Computed values

r²SCAN predicts that tetragonal CsLiBr2 (space group I-42d) has a unit-cell volume of 550.2 Å³ and a number of formula units Z of 4.
PBE predicts that monoclinic PbSi5N8 (space group Pm) has a unit cell volume (14 atoms) of 163.1 Å³.
PBEsol gives InScO3 (space group P63/mmc) a unit cell volume (10 atoms) of 127.1 Å³.
PBEsol gives tetragonal Co2NbSi2 (space group I4/mmm) a conventional cell volume of 124.8 Å³ and a number of formula units Z of 2.
PET-OMat-S (machine-learned potential) gives ZrW2 (space group Fd-3m) a unit cell volume (24 atoms) of 450.1 Å³.
r2SCAN+SOC gives rhombohedral barium orthovanadate (space group R-3m) a unit cell volume (hexagonal axes) of 619.6 Å³ and a number of atoms in the cell of 39.
PBEsol predicts that tetragonal Ca3AgIn2 (space group P4/mmm) has a cell volume V (6 atoms) of 157.6 Å³ and a volume per atom of 26.26 Å³.
r²SCAN gives orthorhombic LiYSiO4 (space group Fdd2) a cell volume V (56 atoms) of 680.4 Å³ and a volume per atom of 12.15 Å³.
r2SCAN+D3(BJ) predicts that cubic xenon (space group Fm-3m) has a conventional cell volume of 244.6 Å³, a number of atoms in the cell of 4 and a volume per atom of 61.15 Å³.
r2SCAN+rVV10 predicts that BaCuAs (space group P63/mmc) has a unit cell volume of 148.2 Å³, a number of atoms in the cell of 6 and a volume per atom of 24.70 Å³.
PET-MAD-S 1.6 (machine-learned potential) predicts that tetragonal LiBiTa2N4 (space group I-4m2) has a conventional cell volume (Z = 2) of 186.4 Å³.
PBEsol predicts that orthorhombic V2Co (space group Fmmm) has a cell volume V of 141.9 Å³ and a number of atoms in the cell of 12.
MACE-MPA-0 (machine-learned potential) predicts that tetragonal TiSnO4 (space group I-4m2) has a conventional cell volume (12 atoms) of 156.4 Å³.
PET-OMat-S (machine-learned potential) predicts that orthorhombic V5AlC2 (space group Immm) has a volume of the unit cell (16 atoms) of 185.8 Å³.
PBEsol predicts that Ta4Au (space group Fmmm) has a cell volume V of 349.1 Å³ and a number of formula units Z of 4.
r²SCAN gives Mg4Rh2SnGe (space group P-6m2) a conventional cell volume (8 atoms) of 146.5 Å³.
r2SCAN+rVV10 predicts that tetragonal KLiBe2F6 (space group P42/nnm) has a volume of the conventional unit cell (40 atoms) of 774.8 Å³ and a volume per atom of 19.37 Å³.
PET-MAD-S 1.6 (machine-learned potential) gives monoclinic ScInN2 (space group P2/m) a cell volume of 143.1 Å³ and a number of formula units Z of 3.
r2SCAN+rVV10 predicts that hexagonal Ag3GaI4 (space group P63/mmc) has a volume of the conventional unit cell of 476.6 Å³ and a number of formula units Z of 2.
r2SCAN+SOC predicts that orthorhombic BaSrPt2Ge6 (space group Amm2) has a unit cell volume of 422.3 Å³ and a number of formula units Z of 2.
r2SCAN+D3(BJ) predicts that Rh3In2S2 shandite has a unit-cell volume (hexagonal axes, 21 atoms) of 367.5 Å³.
PBEsol gives AlGaNAs (space group Pm) a unit cell volume (16 atoms) of 265.9 Å³ and a volume per atom of 16.62 Å³.
r2SCAN+U gives 4H-BaMnO3 (space group P63/mmc) a conventional cell volume (Z = 4) of 254.8 Å³.
PBEsol predicts that cubic CaCuH3 (space group Pm-3m) has a unit cell volume of 45.30 Å³ and a number of atoms in the cell of 5.
rev-vdW-DF2 gives monoclinic ZrMoS4 (space group C2/m) a conventional cell volume of 234.1 Å³, a number of atoms in the cell of 12 and a volume per atom of 19.51 Å³.
r²SCAN gives rhombohedral TaNb2CrN4 (space group R3m) a conventional cell volume (hexagonal axes) of 248.0 Å³, a number of formula units Z of 3 and a volume per atom of 10.33 Å³.
r²SCAN gives Y4Ge2C (space group I4/mmm) a unit-cell volume (14 atoms) of 333.3 Å³.
r2SCAN+D3(BJ)-ATM gives rhombohedral Nb2TaV3 (space group R-3m) a unit cell volume (hexagonal axes, Z = 3) of 285.6 Å³ and a volume per atom of 15.87 Å³.
r²SCAN predicts that cubic RhCuZnIn (space group F-43m) has a cell volume V (16 atoms) of 236.5 Å³.
r2SCAN+SOC gives orthorhombic Zr4CN3 (space group Pmmm) a unit cell volume (Z = 1) of 98.50 Å³.
r2SCAN+rVV10 gives PbAl3Te4 (space group R-3m) a unit cell volume (hexagonal axes) of 1586 Å³ and a number of formula units Z of 6.
r²SCAN predicts that ScTiPt2 (space group P-1) has a conventional cell volume of 1366 Å³ and a number of formula units Z of 20.